DFT results

According to r²SCAN+U and HSE06, Co2V2O7 [P21/c, #14] has a vibrational frequency with the highest IR intensity of 789 1/cm, an intensity of the strongest infrared line of 2048 km/mol, a total intensity of the IR-active modes of 9321 km/mol and a maximum polar LO phonon wavenumber of 986 1/cm. According to HSE06, a gallium vacancy in luzonite-type In0.25Ga0.75N (remark: further charges may be stable) has a transition level (3+/+) above Ev of 0.61 eV and a transition level (3+/+) below Ec of 1.53 eV. According to r2SCAN, TiVN2 [P-3m1] (3 + 3 superlattice) has an E_f of -1.6 eV/atom. According to r²SCAN+rVV10 shifted to the HSE06 gap, C3H5N3O5Sr [Ima2, #46] has a long-wavelength index of refraction of 1.73, an ion-clamped dielectric constant of 2.99, a RI at 589 nm of 1.76, an optical anisotropy Δn in the long-wavelength limit of 0.291, a Δn(589 nm) of 0.315 and a reciprocal dispersive power of 41. According to r²SCAN+rVV10, Ge2Te3 [P-31m] (at 300 K) has a median group velocity of heat-carrying phonons along the direction of highest thermal conductivity of 1.3 km s⁻¹ and a median lifetime of heat-carrying phonons along the direction of highest thermal conductivity of 15 ps. At the r2SCAN level, WNi4 on ZnO(000-1) shows an interfacial energy per unit area (γ_int) of 2.12 J/m². According to r2SCAN, Ti4Pd5Zn [P4/mmm, #123] has a minimum Pd–Zn interatomic distance of 2.65 Å and a minimum Ti–Pd interatomic distance of 2.76 Å. According to HSE06 + spin-orbit coupling, the AlSb0.375As0.625/Al0.6875In0.3125As interface on a (001) InP substrate has a band offset CBM(In0.3125Al0.6875As) − CBM(AlAs0.625Sb0.375) of -0.046 eV, a band offset VBM(AlAs0.625Sb0.375) − VBM(In0.3125Al0.6875As) of 0.232 eV, a computed Eg(AlAs0.625Sb0.375) of 1.523 eV and a computed Eg(In0.3125Al0.6875As) of 1.709 eV. At the r²SCAN with HSE06 band edges level, zinc on the calcium site in garnet-type Ca3Zn3Te2O12 (in the growth that favours it most) shows a ΔHf (EF = E_VBM + Eg/2) of 0.91 eV. At the PBEsol level, Co3Sn4 [R-3m] shows a ρ of 9.262 g/cc, an average nearest-neighbor distance of 2.642 Å, a lattice parameter a of 4.376 Å, a lattice constant c of 21.13 Å and a mean distance between the cobalt site and the 8 closest atoms of 2.678 Å. According to r²SCAN with HSE06 band edges, O vacancy in SrZr4(PO4)6 [R-3] (site 18f at 0.0 0.18 0.09) has a transition level (2+/0) above Ev of 3.19 eV, a transition level (2+/0) below Ec of 3.23 eV, an acceptor ionization energy (0/-) of 5.65 eV and an acceptor level (0/-) below Ec of 0.76 eV. At the HSE06 level, ordered ZnSi0.75Ge0.25O3 [P-1, #2] (at 7.5 GPa) shows a computed bandgap of 5.7 eV. At the r2SCAN level, MgZr2Zn2 [Cmmm, #65] shows a Bader volume averaged over Mg sites of 8.1 Å^3, a Bader volume averaged over Zr sites of 22.5 Å^3 and a Bader volume averaged over Zn sites of 21.3 Å^3. At the r2SCAN level, Ca2Rh2Ga3Sn [Cm, #8] shows a ρ × λ (worst axis) of 23.2 ×10⁻¹⁶ Ω m². At the r2SCAN level, BPSe4 [I-4, #82] shows a cell volume per atom of 23 Å3/atom. At the r2SCAN level, AlHf4N3 [P63/mmc, #194] shows a reflectivity (450 nm) of 60 %, a reflectivity (550 nm) of 64 %, a reflectivity (633 nm) of 62 % and a reflectivity (650 nm) of 61 %.